DFT results

- tetragonal W₈Hg (space group #139), +3.6% strain along [001], no Poisson relaxation: PBEsol theoretical band gap 0.0 eV
- triclinic Cs₂Pd(SO₄)₂ (space group #2): HSE06 theoretical band gap 3.8 eV
- TiPd2Au4 (space group C2/m): HSE06 theoretical band gap 0.0 eV
- monoclinic Ba₂SrIn₂O₆ (space group #12): PBEsol theoretical band gap 1.6 eV
- monoclinic C₁₁H₁₀N₂O₂ (space group #4): HSE06 theoretical band gap 4.4 eV
- triclinic C₈H₁₄O₄ (space group #1): r²SCAN+rVV10 theoretical band gap 5.6 eV
- trigonal RbSrIrCl₆ (space group #149): HSE06 theoretical band gap 3.8 eV
- tetragonal ScTiAg₈ (space group #83): r²SCAN+SOC theoretical band gap 0.0 eV
- triclinic C₁₂H₄F₄At₂O₂ (space group #2): HISS theoretical band gap 2.1 eV
- 6H-silicon carbide (space group #186): HSE06 theoretical band gap 2.9 eV [measured: band gap 3.0 eV (6H, 300 K)]
- tetragonal GaBP₂ (space group #122): HSE06 theoretical band gap 1.7 eV
- Sr2BiI (space group R-3m): evGW0@r²SCAN theoretical band gap 1.9 eV
- CuSe (space group I4/m), on the lattice of AuSe: SCAN theoretical band gap 0.0 eV
- TcCl2F5 (space group P-1): r²SCAN+rVV10 theoretical band gap 0.4 eV
- monoclinic NbSeBr₃ (space group #13): HSE06 theoretical band gap 1.7 eV
- tetragonal K₂ZnO₂ (space group #139): DD-r²SCANH theoretical band gap 5.2 eV
- monoclinic Ba₁₆Re₆O₃₇ (space group #12): HSE06 theoretical band gap 2.6 eV
- tetragonal Pb₂MgSi₂O₇ (space group #113): HSE06 theoretical band gap 4.1 eV
- orthorhombic LiNdGeO₄ (space group #60): HSE06 (remark: 4f levels left out) theoretical band gap 6.2 eV
- monoclinic Sr₈CaMg₂ (space group #12): r2SCAN theoretical band gap 0.0 eV
- monoclinic Ni₃SiS₄ (space group #5): HSE06 theoretical band gap 1.0 eV
- triclinic C₁₃H₁₃F₂NO₅ (space group #2): HSE06 theoretical band gap 3.2 eV
- Mg2In2O5 (space group P63/mmc): RS-DDH theoretical band gap 3.6 eV
- orthorhombic MoNi₅ (space group #65), (100) slab, 3.6 Å thick: HSE06 theoretical band gap 0.0 eV